Calculated properties

Q: What does DFT-PBEsol give for Co5Pd3 (R3m, No. 160)?
A: The cell volume V (hexagonal axes, 24 atoms) is 293.1 Å³.

Q: What does r2SCAN+D3(BJ) give for InGa5TeSe3S2 (Cm)?
A: The unit-cell volume is 612.8 Å³ and the number of formula units Z is 2.

Task: estimate the r2SCAN+rVV10 result for BaSn3S6 (P21/m, No. 11).
Answer: conventional cell volume (Z = 2) 489.2 Å³ and volume per atom 24.46 Å³

Q: What does DFT-PBEsol give for Ga5As4Sb (R3m, No. 160)?
A: The unit cell volume (hexagonal axes) is 715.4 Å³ and the number of formula units Z is 3.

Q: What does DFT-r2SCAN give for Ba5Sr24 (R3m, No. 160)?
A: The unit cell volume (hexagonal axes) is 5229 Å³ and the number of formula units Z is 3.

Q: What does DFT-PBEsol give for Mn2CoSn3 (Cmmm, No. 65)?
A: The unit cell volume is 209.7 Å³ and the number of formula units Z is 2.

Task: estimate the PBE0 result for NaLi2AlF6 (Pna21).
Answer: unit cell volume 426.0 Å³, number of atoms in the cell 40 and volume per atom 10.65 Å³

Q: What does DFT-r2SCAN give for Cu3PTe2S2 (Pmn21, No. 31)?
A: The unit cell volume is 338.6 Å³ and the number of atoms in the cell is 16.

Q: What does r2SCAN+rVV10 give for Li4BN2(N3) (Cmmm, No. 65)?
A: The conventional cell volume is 243.2 Å³ and the number of formula units Z is 2.

Task: estimate the DFT (LDA) result for LaFe4P12 (Im-3).
Answer: conventional cell volume 458.7 Å³ and number of atoms in the cell 34

Q: What does AM05 give for Sr2SiO4 (I4/mmm, No. 139)?
A: The volume of the unit cell is 168.1 Å³ and the number of atoms in the cell is 14.

Q: What does PBEsol+D3(BJ) give for BaZnPF (P4/nmm)?
A: The unit cell volume is 152.7 Å³ and the number of formula units Z is 2.